First-principles data

Q: What does r2SCAN meta-GGA give for ScPtIn5 (P4/mmm)?
A: The cell volume V (7 atoms) is 156.5 Å³.

Task: estimate the GGA-PBEsol result for La4SnSe3 (I4/mmm).
Answer: volume of the unit cell (16 atoms) 464.6 Å³

Task: estimate the r2SCAN+rVV10 result for Sr8AsN4 (C2/m).
Answer: volume of the unit cell (26 atoms) 741.0 Å³

Task: estimate the LAK result for hexagonal caesium cadmium bromide.
Answer: cell volume 354.7 Å³ and number of atoms in the cell 10

Task: estimate the GGA-PBEsol result for MnCo3 (P4/mmm).
Answer: unit-cell volume 44.23 Å³, number of atoms in the cell 4 and volume per atom 11.06 Å³

Task: estimate the HSE06 hybrid DFT result for BeCdSi2Bi4 (I-4).
Answer: unit cell volume 481.6 Å³ and number of formula units Z 2

Task: estimate the r2SCAN meta-GGA result for Cd2SSe (R-3m).
Answer: cell volume (hexagonal axes, 12 atoms) 260.7 Å³ and volume per atom 21.72 Å³

Task: estimate the BEEF-vdW result for Cd3ZnS2Te2 (R3m).
Answer: cell volume V (hexagonal axes, 24 atoms) 719.0 Å³ and volume per atom 29.96 Å³